First-principles data

[optB88-vdW] RuNi [Cmmm, #65]: net moment per formula unit = 0.00 μB
[HSE06] K2NbSbO6 [Fm-3m]: net moment per formula unit = 0.00 μB
[r2SCAN] Si7As5 [P2/m, #10]: net moment per formula unit = 0.00 μB
[PBE0] Ca7Zr8Sb(BO3)16 [P-1, #2] (remark: the magnetic order is undecided): net moment per formula unit = 1.00 μB
[HSE06] CrPt4NiP [P4/mmm, #123] (remark: another spin order may be lower): net moment per formula unit = 4.83 μB
[r2SCAN] In2GaAs3 [P3m1, #156]: net moment per formula unit = 0.00 μB
[r²SCAN+rVV10] scandium disilicate [P21/c, #14]: net moment per formula unit = 0.00 μB
[LDA] MnRhP4 [P2/m, #10]: net moment per formula unit = 0.07 μB
[r2SCAN] Zr5Cl4 [P-3m1, #164]: net moment per formula unit = 0.00 μB
[r²SCAN+U] CsCdPuCl6 [Imma, #74]: net moment per formula unit = 5.00 μB
[PBEsol] lanthanum orthoferrite [R-3c, #167] (remark: other calculations of this phase find no net moment): net moment per formula unit = 2.88 μB
[LDA] Mn6SiSnC2 [P4/mmm, #123] (remark: another spin order may be lower): net moment per formula unit = 5.39 μB
[r²SCAN+rVV10] Li2GeTe3 [Cmc21, #36]: net moment per formula unit = 0.00 μB
[r2SCAN] V3CrSe8 [P-3m1] (remark: another spin order may be lower): net moment per formula unit = 5.49 μB
[r2SCAN] PdSiO3 [R-3]: net moment per formula unit = 0.00 μB
[rVV10] CrCl2 [P21]: net moment per formula unit = 0.00 μB